[DFT-r2SCAN] AsBa2CdNaS3Sr (R3m, rhombohedral): net magnetic moment = 0.00 μB/formula unit
[r2SCAN+rVV10] AsSc4Te3 (Cmmm, orthorhombic): net magnetic moment = 0.00 μB per formula unit
[r2SCAN+U] CrP3O9 (C2/c): net moment = 0.00 μB/formula unit
[DFT-HSE06] O2Sn (P2/m, monoclinic): total spin moment per formula unit = 0.00 μB